According to r²SCAN, YCuOSe [P4/nmm] has a net spin moment of 0.00 μB/atom.